Crystal & Space group & Functional & Remark & Result \\
\hline
tetragonal B$_2$AsN & P$\bar{4}$m2, #115 & PET-OMAD-S (machine-learned potential) & - & unit cell volume 38.00 Å³; number of formula units Z 1 \\
orthorhombic AlPb$_2$NbO$_6$ & Pmm2, #25 & GGA-PBE & - & unit cell volume (Z = 1) 126.8 Å³ \\
cubic PtIn$_2$ & Fm$\bar{3}$m, #225 & MS2 & - & unit cell volume (Z = 4) 257.3 Å³ \\
1T-TaSe2 & P-3m1 & rev-vdW-DF2 & - & unit cell volume 65.37 Å³; number of formula units Z 1 \\
AlB5N6 & P31m & GGA-PBE & - & unit cell volume (Z = 1) 79.82 Å³; volume per atom 6.652 Å³ \\
Fr2CuAsI6 & Fm-3m, #225 & r2SCAN+rVV10 & - & unit cell volume 1502 Å³; number of atoms in the cell 40 \\
hexagonal TaRuGa & P$\bar{6}$2m, #189 & r²SCAN & - & unit cell volume 138.5 Å³; number of formula units Z 3; volume per atom 15.39 Å³ \\
marcasite iron ditelluride & - & LDA & - & unit cell volume (6 atoms) 119.4 Å³ \\
BeInVF6 & P1 & r2SCAN+U+rVV10 & - & unit cell volume (9 atoms) 130.7 Å³ \\
orthorhombic NaScGeS$_4$ & Pnma, #62 & r2SCAN+rVV10 & - & unit cell volume (Z = 4) 640.4 Å³ \\
cubic Au$_7$Cu & Fm$\bar{3}$m, #225 & HSE & - & unit cell volume (Z = 4) 543.8 Å³; volume per atom 16.99 Å³ \\
monoclinic Tl$_2$Nb$_4$O$_{11}$ & C2/m, #12 & r2SCAN+rVV10 & - & unit cell volume (68 atoms) 1050 Å³ \\
orthorhombic GaAlP$_2$ & Pmn2$_1$, #31 & r²SCAN & - & unit cell volume 163.1 Å³; number of formula units Z 2; volume per atom 20.38 Å³ \\
rhombohedral Rh$_2$AgSn$_4$ & R$\bar{3}$m, #166 & r2SCAN+D3(BJ) & - & unit cell volume (hexagonal axes, 21 atoms) 437.7 Å³ \\
DyNiSn & Pnma & GGA-PBE & - & unit cell volume 244.0 Å³; number of formula units Z 4 \\
trigonal BaZr$_6$Ta$_2$Sb$_4$S$_{24}$ & P$\bar{3}$1m, #162 & r²SCAN & - & unit cell volume (37 atoms) 1093 Å³; volume per atom 29.55 Å³ \\
orthorhombic CaVSi$_4$O$_{11}$ & Pna2$_1$, #33 & r2SCAN+U & - & unit cell volume 1041 Å³; number of atoms in the cell 68 \\
tetragonal Mg$_{14}$CuCoO$_{16}$ & P4/mmm, #123 & LDA & doubtful & unit cell volume 285.1 Å³; number of atoms in the cell 32 \\
rhombohedral Ag$_3$AsSe$_3$ & R3c, #161 & r²SCAN & - & unit cell volume (hexagonal axes, 42 atoms) 1005 Å³ \\
Cs2S8O25 & P-1 & r2SCAN+rVV10 & - & unit cell volume 1096 Å³; number of atoms in the cell 70 \\
rhombohedral Ag$_5$Sn & R32, #155 & r²SCAN & - & unit cell volume (hexagonal axes) 328.5 Å³; number of atoms in the cell 18 \\
monoclinic Cs$_3$RbAuI$_2$Cl & Pm, #6 & r²SCAN & - & unit cell volume (Z = 1) 400.2 Å³ \\
monoclinic As$_4$Te$_4$ & P2$_1$/c, #14 & r2SCAN+rVV10 & - & unit cell volume (Z = 4) 969.0 Å³ \\
monoclinic CaMnGeO$_5$ & C2/c, #15 & r2SCAN+U & - & unit cell volume (Z = 4) 365.4 Å³; volume per atom 11.42 Å³ \\
monoclinic Mo$_2$Pt$_4$NiSi$_5$ & Pm, #6 & PET-OMat-S (machine-learned potential) & - & unit cell volume (12 atoms) 178.4 Å³ \\
rhombohedral InGaPSb & R3m, #160 & HSE & - & unit cell volume (hexagonal axes) 657.0 Å³; number of formula units Z 6 \\
trigonal HfTa$_2$CN$_2$ & P3m1, #156 & GGA-PBE & - & unit cell volume (6 atoms) 67.63 Å³; volume per atom 11.27 Å³ \\
Ca2AgN & R-3m, #166 & r²SCAN & - & unit cell volume (hexagonal axes) 247.9 Å³; number of atoms in the cell 12 \\
hexagonal MgSc$_6$Sn & P$\bar{6}$m2, #187 & HSE & - & unit cell volume 189.3 Å³; number of atoms in the cell 8 \\
Ca16La7BeSb8O48 & P1 & r2SCANh & - & unit cell volume 1093 Å³; number of atoms in the cell 80 \\
tetragonal K$_2$GaF$_5$ & P4/mmm, #123 & HSE & - & unit cell volume 140.4 Å³; number of formula units Z 1 \\
LiLuNiSn & F-43m & r²SCAN & - & unit cell volume (16 atoms) 264.6 Å³ \\